First-principles data

Crystal & Symmetry & Theory & Result \\
\hline
Sr$_{2}$LaSi$_{6}$ & P6/mmm & r²SCAN & imaginary part of the interband dielectric function at 0.5 eV 87; imaginary part of the interband dielectric function at 0.75 eV 58; imaginary part of the interband dielectric function at 1 eV 42; imaginary part of the interband dielectric function at 1.25 eV 28; imaginary part of the interband dielectric function at 1.5 eV 16; imaginary part of the interband dielectric function at 2 eV 5.9 \\
KHgSb & P6$_{3}$/mmc & r2SCAN+rVV10 & magnitude of the Sb quadrupole coupling constant 454 MHz; highest Sb NQR frequency 136 MHz \\